{"compound": "MgSSeZn", "space_group": "#156", "system": "missing magnesium atom (VMg)", "method": "r2SCAN with HSE06 band edges", "ZPL energy for electron capture by the -1 charge state [eV]": 0.94, "relaxation energy for electron capture in charge state -1 [eV]": 0.39, "mean phonon energy Eph for capture of an electron by the -1 charge state [meV]": 29, "lower bound on the HR factor for electron capture at charge -1": 13.4, "classical nonradiative multiphonon (NMP) barrier for electron capture in charge state -1 [eV]": 0.19, "Eem (radiative e⁻ capture, initial charge -1) [eV]": 0.55}
{"compound": "GeOSr3", "space_group": "#62", "system": "nitrogen on the germanium site (NGe)", "method": "r2SCAN+rVV10 with HSE06 band edges", "ZPL energy for electron capture by the +1 charge state [eV]": 0.37, "relaxation energy for electron capture in charge state +1 [eV]": 0.34, "mean phonon energy Eph for capture of an electron by the +1 charge state [meV]": 26, "lower bound on the HR factor for electron capture at charge +1": 13.1, "classical nonradiative multiphonon (NMP) barrier for electron capture in charge state +1 [eV]": 0.00}
{"compound": "ReI3 (rhenium triiodide)", "space_group": "#11", "system": "tellurium on the iodine site (TeI), 4f position, fractional coordinates 0.15, 0.59, 0.98", "method": "r2SCAN+rVV10 with HSE06 band edges", "zero-phonon line for hole capture in charge state -1 [eV]": 1.01, "relaxation energy for hole capture in charge state -1 [eV]": 0.08, "emission peak energy for radiative hole capture in charge state -1 [eV]": 0.93, "free-to-bound emission linewidth at 300 K (hole capture in charge state -1) [eV]": 0.15}
{"compound": "As3PSn2Zn2", "space_group": "#5", "system": "missing phosphorus atom (VP)", "method": "r2SCAN+rVV10 with HSE06 band edges", "remark": "further charges may be stable", "zero-phonon line for hole capture in charge state -1 [eV]": 0.57, "relaxation energy for hole capture in charge state -1 [eV]": 0.13, "mean phonon energy Eph for capture of a hole by the -1 charge state [meV]": 14, "lower limit of the Huang-Rhys parameter for hole capture at q = -1": 9.4, "classical barrier for nonradiative hole capture in charge state -1 [eV]": 0.35, "emission peak energy for radiative hole capture in charge state -1 [eV]": 0.43}
{"compound": "MgS4Zn3", "space_group": "#121", "system": "missing sulfur atom (VS)", "method": "r2SCAN with HSE06 band edges", "ZPL energy for electron capture by the +1 charge state [eV]": 2.02, "relaxation energy for electron capture in charge state +1 [eV]": 1.11, "mean phonon energy Eph for capture of an electron by the +1 charge state [meV]": 18, "lower bound on the HR factor for electron capture at charge +1": 62.4, "classical nonradiative multiphonon (NMP) barrier for electron capture in charge state +1 [eV]": 0.19, "Eem (radiative e⁻ capture, initial charge +1) [eV]": 0.92}
{"compound": "Lu2Si2O7 (lutetium pyrosilicate)", "space_group": "#12", "system": "silicon interstitial (Si_i)", "method": "r2SCAN with HSE06 band edges", "remark": "further charges may be stable", "ZPL energy for electron capture by the +4 charge state [eV]": 3.47, "relaxation energy for electron capture in charge state +4 [eV]": 2.28, "Eem (radiative e⁻ capture, initial charge +4) [eV]": 1.19, "full width at half maximum of the emission band at 300 K for electron capture at charge +4 [eV]": 0.82}
{"compound": "CuDy3GeSe7", "space_group": "P63, no. 173", "system": "antisite Cu on the Dy sublattice", "method": "r2SCAN with HSE06 band edges", "ZPL energy for electron capture by the -1 charge state [eV]": 0.92, "relaxation energy for electron capture in charge state -1 [eV]": 0.20, "Eem (radiative e⁻ capture, initial charge -1) [eV]": 0.72, "full width at half maximum of the emission band at 300 K for electron capture at charge -1 [eV]": 0.25}
{"compound": "Ge2N6Sr5", "space_group": "#15", "system": "missing nitrogen atom (VN), Wyck. 8f, x/a = 0.22, y/b = 0.07, z/c = 0.44", "method": "r2SCAN with HSE06 band edges", "ZPL energy for electron capture by the +2 charge state [eV]": 1.74, "relaxation energy for electron capture in charge state +2 [eV]": 0.66, "mean phonon energy Eph for capture of an electron by the +2 charge state [meV]": 49, "lower bound on the HR factor for electron capture at charge +2": 13.4, "classical nonradiative multiphonon (NMP) barrier for electron capture in charge state +2 [eV]": 0.44, "Eem (radiative e⁻ capture, initial charge +2) [eV]": 1.08}
{"compound": "beta-magnesium molybdate", "space_group": "#12", "system": "fluorine on the oxygen site (FO), crystallographic position 8j, x/a = 0.14, y/b = 0.36, z/c = 0.61", "method": "r2SCAN with HSE06 band edges", "remark": "further charges may be stable", "zero-phonon line for hole capture in charge state 0 [eV]": 3.51, "relaxation energy for hole capture in charge state 0 [eV]": 1.00, "mean phonon energy Eph for capture of a hole by the 0 charge state [meV]": 82, "lower limit of the Huang-Rhys parameter for hole capture at q = 0": 12.2, "classical barrier for nonradiative hole capture in charge state 0 [eV]": 1.59, "emission peak energy for radiative hole capture in charge state 0 [eV]": 2.52}
{"compound": "BaSe3 (barium triselenide)", "space_group": "#113", "system": "iodine on the selenium site (ISe), 4e site (0.19, 0.69, 0.48)", "method": "r2SCAN+rVV10 with HSE06 band edges", "zero-phonon line for hole capture in charge state 0 [eV]": 0.97, "relaxation energy for hole capture in charge state 0 [eV]": 0.45, "mean phonon energy Eph for capture of a hole by the 0 charge state [meV]": 12, "lower limit of the Huang-Rhys parameter for hole capture at q = 0": 37.3, "classical barrier for nonradiative hole capture in charge state 0 [eV]": 0.15, "emission peak energy for radiative hole capture in charge state 0 [eV]": 0.52}
{"compound": "Ca2ClO4V", "space_group": "#57", "system": "missing chlorine atom (Va_Cl)", "method": "r2SCAN with HSE06 band edges", "remark": "further charges may be stable", "zero-phonon line for hole capture in charge state 0 [eV]": 3.45, "relaxation energy for hole capture in charge state 0 [eV]": 1.10, "mean phonon energy Eph for capture of a hole by the 0 charge state [meV]": 70, "lower limit of the Huang-Rhys parameter for hole capture at q = 0": 15.8, "classical barrier for nonradiative hole capture in charge state 0 [eV]": 1.27, "emission peak energy for radiative hole capture in charge state 0 [eV]": 2.36}
{"compound": "orpiment (arsenic trisulfide)", "space_group": "#14", "system": "missing arsenic atom (VAs), 4e site (0.38, 0.18, 0.01)", "method": "r2SCAN+rVV10 with HSE06 band edges", "ZPL energy for electron capture by the 0 charge state [eV]": 1.37, "relaxation energy for electron capture in charge state 0 [eV]": 0.95, "mean phonon energy Eph for capture of an electron by the 0 charge state [meV]": 12, "lower bound on the HR factor for electron capture at charge 0": 75.9, "classical nonradiative multiphonon (NMP) barrier for electron capture in charge state 0 [eV]": 0.05}
{"compound": "ThNI (thorium nitride iodide)", "space_group": "#129", "system": "manganese on the thorium site (MnTh)", "method": "r2SCAN+rVV10 with HSE06 band edges", "remark": "further charges may be stable", "zero-phonon line for hole capture in charge state -2 [eV]": 2.79, "relaxation energy for hole capture in charge state -2 [eV]": 0.83, "mean phonon energy Eph for capture of a hole by the -2 charge state [meV]": 57, "lower limit of the Huang-Rhys parameter for hole capture at q = -2": 14.4, "classical barrier for nonradiative hole capture in charge state -2 [eV]": 1.17, "emission peak energy for radiative hole capture in charge state -2 [eV]": 1.96}
{"compound": "CsTaB2O6", "space_group": "Pmn21", "system": "interstitial Cs", "method": "r2SCAN with HSE06 band edges", "remark": "further charges may be stable", "zero-phonon line for hole capture in charge state 0 [eV]": 4.48, "relaxation energy for hole capture in charge state 0 [eV]": 0.60, "mean phonon energy Eph for capture of a hole by the 0 charge state [meV]": 110, "classical barrier for nonradiative hole capture in charge state 0 [eV]": 6.34, "emission peak energy for radiative hole capture in charge state 0 [eV]": 3.89, "free-to-bound emission linewidth at 300 K (hole capture in charge state 0) [eV]": 0.61}
{"compound": "Zr3O3N2", "space_group": "Cmcm", "system": "C on N's site", "method": "r2SCAN with HSE06 band edges", "remark": "further charges may be stable", "ZPL energy for electron capture by the 0 charge state [eV]": 2.70, "relaxation energy for electron capture in charge state 0 [eV]": 0.71, "mean phonon energy Eph for capture of an electron by the 0 charge state [meV]": 64, "lower bound on the HR factor for electron capture at charge 0": 11.1, "Eem (radiative e⁻ capture, initial charge 0) [eV]": 1.99}
{"compound": "CaMoO6Sr2", "space_group": "#14", "system": "fluorine on the oxygen site (FO), 4e site (0.36, 0.23, 0.05)", "method": "r2SCAN with HSE06 band edges", "remark": "further charges may be stable", "zero-phonon line for hole capture in charge state 0 [eV]": 3.04, "relaxation energy for hole capture in charge state 0 [eV]": 0.89, "mean phonon energy Eph for capture of a hole by the 0 charge state [meV]": 79, "lower limit of the Huang-Rhys parameter for hole capture at q = 0": 11.3, "classical barrier for nonradiative hole capture in charge state 0 [eV]": 1.30, "emission peak energy for radiative hole capture in charge state 0 [eV]": 2.15}
{"compound": "Bi2Ti4O11 (bismuth tetratitanate)", "space_group": "#15", "system": "missing bismuth atom (VBi)", "method": "r2SCAN with HSE06 band edges", "ZPL energy for electron capture by the +1 charge state [eV]": 1.87, "classical nonradiative multiphonon (NMP) barrier for electron capture in charge state +1 [eV]": 0.06}
{"compound": "hexagonal lanthanum oxide", "space_group": "#164", "system": "molybdenum on the lanthanum site (MoLa)", "method": "r2SCAN with HSE06 band edges", "ZPL energy for electron capture by the +3 charge state [eV]": 2.74, "relaxation energy for electron capture in charge state +3 [eV]": 1.08, "mean phonon energy Eph for capture of an electron by the +3 charge state [meV]": 74, "lower bound on the HR factor for electron capture at charge +3": 14.6, "classical nonradiative multiphonon (NMP) barrier for electron capture in charge state +3 [eV]": 0.64, "Eem (radiative e⁻ capture, initial charge +3) [eV]": 1.66}
{"compound": "3R-molybdenum disulfide", "space_group": "#160", "system": "hydrogen at an interstitial site (H_i)", "method": "r2SCAN+rVV10 with HSE06 band edges", "zero-phonon line for hole capture in charge state 0 [eV]": 0.94, "relaxation energy for hole capture in charge state 0 [eV]": 0.55}
{"compound": "La3Mo4O16F", "space_group": "P-1", "system": "Zr on La's site, site 2i at 0.22 0.72 0.38", "method": "r2SCAN with HSE06 band edges", "remark": "further charges may be stable", "zero-phonon line for hole capture in charge state 0 [eV]": 3.79, "relaxation energy for hole capture in charge state 0 [eV]": 1.21, "mean phonon energy Eph for capture of a hole by the 0 charge state [meV]": 75, "lower limit of the Huang-Rhys parameter for hole capture at q = 0": 16.2, "classical barrier for nonradiative hole capture in charge state 0 [eV]": 1.38, "emission peak energy for radiative hole capture in charge state 0 [eV]": 2.58}
{"compound": "Li3NbO4", "space_group": "I-43m", "system": "Er on Li's site", "method": "HSE06", "zero-phonon line for hole capture in charge state +1 [eV]": 4.21, "relaxation energy for hole capture in charge state +1 [eV]": 1.17, "mean phonon energy Eph for capture of a hole by the +1 charge state [meV]": 75, "lower limit of the Huang-Rhys parameter for hole capture at q = +1": 15.5, "classical barrier for nonradiative hole capture in charge state +1 [eV]": 1.97, "emission peak energy for radiative hole capture in charge state +1 [eV]": 3.04}
{"compound": "MoSe16W7", "space_group": "#187", "system": "antisite selenium on the tungsten sublattice (SeW), Wyckoff site 3k, x = 0.83, y = 0.17, z = 0.5", "method": "r2SCAN+rVV10 with HSE06 band edges", "zero-phonon line for hole capture in charge state -1 [eV]": 0.81, "relaxation energy for hole capture in charge state -1 [eV]": 0.03, "emission peak energy for radiative hole capture in charge state -1 [eV]": 0.78, "free-to-bound emission linewidth at 300 K (hole capture in charge state -1) [eV]": 0.10}
{"compound": "2H-tungsten disulfide", "system": "antisite sulfur on the tungsten sublattice (SW)", "method": "r2SCAN+rVV10 with HSE06 band edges", "zero-phonon line for hole capture in charge state -1 [eV]": 0.88, "relaxation energy for hole capture in charge state -1 [eV]": 0.03, "emission peak energy for radiative hole capture in charge state -1 [eV]": 0.85, "free-to-bound emission linewidth at 300 K (hole capture in charge state -1) [eV]": 0.09}
{"compound": "karrooite (magnesium dititanate)", "system": "nickel on the magnesium site (NiMg)", "method": "r2SCAN with HSE06 band edges", "ZPL energy for electron capture by the +1 charge state [eV]": 2.72, "relaxation energy for electron capture in charge state +1 [eV]": 0.75, "mean phonon energy Eph for capture of an electron by the +1 charge state [meV]": 72, "lower bound on the HR factor for electron capture at charge +1": 10.4, "classical nonradiative multiphonon (NMP) barrier for electron capture in charge state +1 [eV]": 1.31, "Eem (radiative e⁻ capture, initial charge +1) [eV]": 1.98}